According to PBEsol with spin–orbit coupling, HfAu [P4/nmm] has an energy below which phonons contribute half of the electrical resistivity at 77 K of 10 meV.

According to DFT-r2SCAN, yttrium platinum phosphide (YPtP) [P-6m2, hexagonal] has an energy below which phonons contribute half of the electrical resistivity at 77 K of 13 meV.

According to PBEsol with spin–orbit coupling, dihafnium sulfide [P-3m1, trigonal] has an energy below which phonons contribute half of the electrical resistivity at 77 K of 14 meV.

According to DFT-r2SCAN, intermetallic NbW6Mo [P4/mmm, tetragonal] has an energy below which phonons contribute half of the electrical resistivity at 77 K of 20 meV.